DFT results

At the r2SCAN+rVV10 level, CaGe2Cl4 (P-3m1) (gap: HSE06, wavelength: 589, thickness: 500) shows a calculated Kane energy at the minimum direct band gap of 9.53 eV.